First-principles data

compound  space group  case  theory  remark  formation energy [eV/atom]
ordered Hf0.5Zr0.5Ge2  Amm2, no. 38  -  r²SCAN  -  -0.55
ordered InBr0.5Cl0.5  Pmmn, no. 59  superlattice with a 2 + 2 repeat  r²SCAN  doubtful: it includes the strain energy of another functional's geometry  -0.84
Mn5Al2  R-3m, no. 166  -  SevenNet-0 (machine-learned potential)  -  -0.13
K2CdGeS4  I-4, no. 82  -  AM05  -  -0.85
V6RhSn  Pm-3, no. 200  -  r²SCAN  -  -0.18
La3Bi2S  P-3m1, no. 164  -  r²SCAN+rVV10  -  -1.64
LaZn3  P63/mmc  -  HSE  doubtful: it includes the strain energy of another functional's geometry  -0.30
ZrIrSi  Pnma, no. 62  -  PET-OMAD-S (machine-learned potential)  -  -1.17